AlGaCdSSe3 (No. 1)
functional: TM
unit-cell volume (Z = 1): 171.5 Å³

AlZnMn4Mo2 (No. 166)
functional: PBE
unit-cell volume (hexagonal axes): 307.0 Å³
number of formula units Z: 3
volume per atom: 12.79 Å³

RbNaIn2Si2 (P4mm)
functional: PBEsol
unit-cell volume: 166.2 Å³
number of formula units Z: 1

RhRu3 (No. 221)
functional: PBEsol+D3(BJ)-ATM
unit-cell volume: 52.68 Å³
number of atoms in the cell: 4

PbTi5 (No. 10)
functional: r2SCAN+SOC
unit-cell volume (6 atoms): 108.9 Å³
volume per atom: 18.15 Å³

Ti2NS2 (P-3m1)
functional: vdW-DF-cx
unit-cell volume: 72.00 Å³
number of formula units Z: 1

Hf2CdMgO6 (No. 146)
functional: LDA
unit-cell volume (hexagonal axes): 352.7 Å³
number of formula units Z: 3

Ru2CuO6 (No. 150)
functional: r²SCAN
unit-cell volume: 269.7 Å³
number of atoms in the cell: 27

KMgSbCl6 (P312)
functional: r2SCAN+D3(BJ)
unit-cell volume (9 atoms): 258.2 Å³
volume per atom: 28.69 Å³

In2AgTe3I (No. 8)
functional: r2SCAN+rVV10
unit-cell volume: 496.9 Å³
number of atoms in the cell: 14
volume per atom: 35.49 Å³

Ta2ZrO7 (No. 8)
functional: r²SCAN
unit-cell volume: 850.2 Å³
number of atoms in the cell: 60

Pd4Zr3Sb4 (No. 6)
functional: r²SCAN
unit-cell volume: 231.3 Å³
number of atoms in the cell: 11

Mo3O5 (P-1)
functional: HSE06
unit-cell volume: 197.1 Å³
number of atoms in the cell: 16

CoLa (No. 194)
functional: MACE-MPA-0 (machine-learned potential)
unit-cell volume (Z = 2): 89.76 Å³

InPd2Dy2 (No. 127)
functional: r²SCAN
unit-cell volume (Z = 2): 217.0 Å³
volume per atom: 21.70 Å³

ThBa2O4 (No. 55)
functional: r²SCAN
unit-cell volume (Z = 2): 270.3 Å³